First-principles data

Compound  Symmetry  Method  Result
RbLaTiO4  I4mm  SevenNet-l3i5 (machine-learned potential)  unit cell volume 239.4 Å³; number of formula units Z 2; volume per atom 17.10 Å³
IrNiSi4  P4/mmm  LAK  unit cell volume (Z = 1) 85.64 Å³; volume per atom 14.27 Å³
LaCuZrN2  P21/m  DFT (r2SCAN)  unit cell volume 1151 Å³; number of formula units Z 16
La4O5  R-3m  DFT (r2SCAN)  unit cell volume (hexagonal axes, Z = 3) 457.1 Å³; volume per atom 16.93 Å³
TaNS  P213  r2SCAN+rVV10  unit cell volume 170.0 Å³; number of atoms in the cell 12
LiCaBi  Pnma  DFT (r2SCAN)  unit cell volume 312.0 Å³; number of formula units Z 4
LiCrPBr  P3m1  SevenNet-l3i5 (machine-learned potential)  unit cell volume 74.89 Å³; number of formula units Z 1; volume per atom 18.72 Å³
Sc3SiTe2  Immm  DFT (PBEsol)  unit cell volume 275.2 Å³; number of formula units Z 2
InGaN2  P3m1  MACE-MPA-0+D3(BJ) (machine-learned potential)  unit cell volume 53.86 Å³; number of atoms in the cell 4
Mn10C2N3  I41md  r2SCAN+rVV10  unit cell volume (60 atoms) 653.4 Å³
Mg9S8Cl14  P-1  DFT (r2SCAN)  unit cell volume (Z = 1) 809.1 Å³
Li2HfTaO4  I-4m2  DFT (r2SCAN)  unit cell volume 153.4 Å³; number of formula units Z 2; volume per atom 9.590 Å³
gallium antimonide  -  DFT (PBEsol)  unit cell volume (8 atoms) 228.3 Å³
Mg3S2Te  Immm  PET-OMAD-S (machine-learned potential)  unit cell volume 242.4 Å³; number of formula units Z 2
PmTaBr8  P-1  r2SCAN+rVV10  unit cell volume (Z = 4) 1292 Å³
Y3AuZn2  P4/mmm  DFT (PBEsol)  unit cell volume (6 atoms) 131.6 Å³
VBi2FeO6  C2/c  PBE+U  unit cell volume 520.8 Å³; number of atoms in the cell 40
TaW2Cu  Fm-3m  DFT (r2SCAN)  unit cell volume 248.5 Å³; number of atoms in the cell 16
HfTiSi2  Pmn21  PET-OMat-S (machine-learned potential)  unit cell volume (8 atoms) 128.5 Å³; volume per atom 16.07 Å³
Ba3SrMg4  Im-3m  DFT (PBEsol)  unit cell volume 611.2 Å³; number of formula units Z 2
Zr2CoRh  P21/m  DFT (r2SCAN)  unit cell volume 137.4 Å³; number of formula units Z 2
cesium hydrosulfide  P21/m  DFT (PBEsol)  unit cell volume 177.0 Å³; number of atoms in the cell 6; volume per atom 29.50 Å³
rock-salt sodium fluoride  -  hybrid DFT (HSE06)  unit cell volume (Z = 4) 99.68 Å³
Ba3SrS4  Pm-3m  DFT (PBEsol)  unit cell volume 245.8 Å³; number of formula units Z 1